Q: What does PET-OMAD-S (machine-learned potential) give for AuSbTe (C2/m)?
A: The unit-cell volume (Z = 4) is 330.8 Å³.

Q: What does AM05 give for Ge (I4/mmm)?
A: The unit-cell volume (2 atoms) is 36.37 Å³.